First-principles data

Li2Tl2NpSe4 (space group C2/m) by r2SCAN+rVV10 shifted to the HSE06 gap → refractive index n (λ → ∞) 2.67, ε∞ 7.13, index of refraction at 589 nm 3.04, double refraction at long wavelengths 0.132, refractive-index anisotropy at 589 nm 0.196, direct absorption onset at α = 1 μm⁻¹ 2.20 eV
Rb₂HgNiF₆ (space group Fm3̄m) by r2SCAN+U shifted to the HSE06 gap → refractive index n (λ → ∞) 1.59, ε∞ 2.53, index of refraction at 589 nm 1.61, Abbe number 41, direct absorption onset at α = 1 μm⁻¹ 4.64 eV, calculated blueshift of the absorption onset from the bandgap 1.12 eV